Simulation summary

With DFT (r2SCAN), we obtain for PrTiN2 [Pmmn, No. 59] a unit-cell volume (Z = 2) of 109.5 Å³.
With DFT (r2SCAN), we obtain for Ni3Mo2N4 [P-1] a volume of the conventional unit cell of 519.5 Å³ and a number of formula units Z of 6.
With hybrid DFT (HSE06), we obtain for Ti2CoPd2Si4 [P-3m1, No. 164] a unit cell volume (9 atoms) of 137.5 Å³.
Calculations on PbSi2C3 [P3m1, No. 156] with PET-OMat-S (machine-learned potential) yield a unit-cell volume of 77.96 Å³ and a number of formula units Z of 1.
Calculations on CdHgSTe [R3m, No. 160] with Stillinger-Weber (force field) yield a unit-cell volume (hexagonal axes) of 349.4 Å³ and a number of formula units Z of 3.
With DFT (r2SCAN), we obtain for ZrTa2SiC4 [P3m1, No. 156] a unit cell volume of 109.1 Å³, a number of atoms in the cell of 8 and a volume per atom of 13.64 Å³.
With vdW-DF3-opt2, we obtain for W2PtAl3 [R-3m] a unit cell volume (hexagonal axes) of 264.3 Å³ and a number of atoms in the cell of 18.
With LC-ωPBE, we obtain for Li2Pb2S3 [C2/m, No. 12] a cell volume V of 315.9 Å³ and a number of atoms in the cell of 14.
Calculations on FrBa2F5 [I4/mmm, No. 139] with PET-MAD-S 1.6 (machine-learned potential) yield a unit cell volume of 353.4 Å³, a number of atoms in the cell of 16 and a volume per atom of 22.09 Å³.
With DFT (r2SCAN), we obtain for LaPtGaSi2 [I4mm, No. 107] a unit-cell volume (Z = 2) of 190.2 Å³ and a volume per atom of 19.02 Å³.
Calculations on CoPdSn4 [P4/mmm, No. 123] with hybrid DFT (HSE06) yield a unit cell volume (Z = 1) of 124.3 Å³.
Calculations on Ga4Al3As7 [R3m, No. 160] with PET-OMAD-S (machine-learned potential) yield a unit cell volume (hexagonal axes, Z = 3) of 957.4 Å³.
Calculations on Hg7SeTe6 [R3m] with PET-OMAD-S (machine-learned potential) yield a cell volume (hexagonal axes) of 1419 Å³ and a number of atoms in the cell of 42.
Calculations on CaTiSnO5 [C2/c, No. 15] with DFT-PBEsol yield a volume of the conventional unit cell (Z = 4) of 421.6 Å³ and a volume per atom of 13.17 Å³.
With DFT (r2SCAN), we obtain for Li6MgTe4 [P63mc, No. 186] a unit cell volume of 546.0 Å³, a number of formula units Z of 2 and a volume per atom of 24.82 Å³.
Calculations on CsRe(PO4)2 [P-3, No. 147] with DFT (r2SCAN) yield a unit cell volume (Z = 1) of 189.8 Å³ and a volume per atom of 15.82 Å³.
Calculations on HfFeGe [P-62m, No. 189] with PET-MAD-S 1.6 (machine-learned potential) yield a cell volume (Z = 3) of 134.4 Å³.
With DFT-PBEsol, we obtain for Cu2GaAlO4 [P-3m1, No. 164] a cell volume V of 83.36 Å³ and a number of atoms in the cell of 8.
With DFT (r2SCAN), we obtain for Hf2Pd2LiAg [Amm2] a unit cell volume of 206.3 Å³, a number of formula units Z of 2 and a volume per atom of 17.19 Å³.
Calculations on Sr2AuO2I [R-3m, No. 166] with DFT (r2SCAN) yield a unit cell volume (hexagonal axes, 18 atoms) of 449.5 Å³.
Calculations on InGa2P3 [I-4m2, No. 119] with DFT-PBEsol yield a cell volume V of 261.3 Å³, a number of atoms in the cell of 12 and a volume per atom of 21.77 Å³.
With PBEsol+U+D3(BJ), we obtain for YSc2ZnN [P4/mmm] a unit cell volume of 86.95 Å³ and a number of formula units Z of 1.
With DFT (r2SCAN), we obtain for LaOsIrP [P4/nmm] a unit cell volume of 157.8 Å³, a number of atoms in the cell of 8 and a volume per atom of 19.72 Å³.
With PET-OMat-S (machine-learned potential), we obtain for CoNiSi [Pnma] a cell volume V of 129.6 Å³ and a number of atoms in the cell of 12.